DFT results

derived from DFT (r2SCAN) predicts that tetragonal ordered PtSe0.5S0.5 in P-4m2, #115 has a band gap of the r2SCAN run from which G0W0 starts of 0.59 eV.
DFT (r2SCAN) gives rhombohedral BiFeO3 in R3c (start: r²SCAN) a band gap of the r2SCAN run from which G0W0 starts of 1.88 eV.
DFT (r2SCAN) gives monoclinic NiTeO4 in P2_1/c, #14 (start: r²SCAN) a band gap of the r2SCAN run from which G0W0 starts of 1.08 eV.